Simulation summary

## rhombohedral AlGa$_{4}$NP$_{4}$ (R3m), (0001)-plane biaxial strain: -1.5%
GFN1-xTB (tight binding) results
elastic strain energy: 4.649 meV per atom
mean biaxial stress (tension positive): -2.503 GPa

## γ-ZrH (P4$_{2}$/mmc), +1.6% biaxial strain in (001), no Poisson relaxation
DFT-r2SCAN results
elastic strain energy: 5.055 meV per atom
mean biaxial stress (tension positive): 3.938 GPa

## tetragonal Mn-Fe-Ni compound Mn$_{2}$Fe$_{3}$Ni$_{2}$ (I4mm), -3% biaxial strain in (110), no Poisson relaxation
MEAM (force field) results
elastic strain energy: 24.89 meV per atom
mean biaxial stress (tension positive): -12.23 GPa

## tetragonal copper zinc hafnium sulfide (Cu$_{2}$ZnHfS$_{4}$) (I-42m), (001)-plane biaxial strain: -0.8%
PET-MAD-S 1.6+D3(BJ) (machine-learned potential) results
elastic strain energy: 0.558 meV per atom
mean biaxial stress (tension positive): -0.581 GPa